First-principles data

Cr2InGaO6 (Pm) by HSE (remark: doubtful: the cells may differ in a second way, such as a distortion that only some of them made, so their differences needn't come from the stated change) → conventional cell volume 108.2 Å³, number of formula units Z 1, volume per atom 10.82 Å³
AlB2-type VB2 by mBEEF → conventional cell volume (3 atoms) 23.25 Å³
trigonal Mg7CdS6Se2 (P3m1, no. 156) by SevenNet-l3i5 (machine-learned potential) → conventional cell volume 390.9 Å³, number of formula units Z 1
trigonal RbGeIO6 (P312, no. 149) by r²SCAN → conventional cell volume 141.2 Å³, number of atoms in the cell 9, volume per atom 15.69 Å³
tetragonal Hf4Ge4SeS3 (I4mm, no. 107) by HISS → conventional cell volume 420.3 Å³, number of atoms in the cell 24, volume per atom 17.51 Å³
YbAl3CmO7 (Cmm2) by r²SCAN → conventional cell volume (48 atoms) 613.0 Å³
trigonal MoW2NbS8 (P3m1, no. 156) by GFN1-xTB (tight binding) → conventional cell volume 204.0 Å³, number of atoms in the cell 12, volume per atom 17.00 Å³
monoclinic FeMnF6 (P2/c, no. 13) by r2SCAN+U → conventional cell volume (16 atoms) 201.1 Å³, volume per atom 12.57 Å³